r2SCAN+U run on Li2CrCl4 (space group C2/m, #12) finished: DOS effective mass md* of the conduction band = 4.7 m0, electron effective density of states (Nc) at 300 K = 2.6e+20 cm⁻³, E(next same-spin CB) − E(lowest CB) = 2.06 eV, hole effective mass = 7.2 m0, density-of-states mass md* for holes = 6.6 m0, Nv at 300 K = 4.3e+20 cm⁻³
r2SCAN+rVV10 run on RbY2AgSe4 (space group Cmcm, #63) finished: DOS effective mass md* of the conduction band = 1.5 m0, electron effective density of states (Nc) at 300 K = 4.5e+19 cm⁻³, gap to the next-higher conduction band = 0.00 eV, hole effective mass = 0.65 m0, density-of-states mass md* for holes = 0.81 m0, Nv at 300 K = 1.8e+19 cm⁻³
r2SCAN+rVV10 run on AgHgSbSe2 (space group P2_1/m, #11) finished: DOS effective mass md* of the conduction band = 2.3 m0, electron effective density of states (Nc) at 300 K = 8.8e+19 cm⁻³, gap to the next-higher conduction band = 0.10 eV, hole effective mass = 0.34 m0, density-of-states mass md* for holes = 0.44 m0, Nv at 300 K = 7.3e+18 cm⁻³
r2SCAN+rVV10 run on SrBiAlS4 (space group P2_1/m, #11) finished: DOS effective mass md* of the conduction band = 2.9 m0, electron effective density of states (Nc) at 300 K = 1.3e+20 cm⁻³, gap to the next-higher conduction band = 0.07 eV, hole effective mass = 1.2 m0, density-of-states mass md* for holes = 1.6 m0, Nv at 300 K = 4.8e+19 cm⁻³